Calculated properties

K3Hg2SbO6 [C2/m] by r2SCAN -> distance to the convex hull 11 meV/atom, cohesive energy (E_coh) 3.22 eV atom⁻¹, crystallographic density Dx 6.41 g/cm^3, spin-orbit-corrected formation energy per atom -1.296 eV atom⁻¹